Simulation summary

hexagonal FeCo<sub>5</sub>Ge<sub>3</sub>(10-10) slab [No. 193]; RPBE; energy of carbon adsorption with the revised Perdew–Burke–Ernzerhof (RPBE) functional: 2.36 eV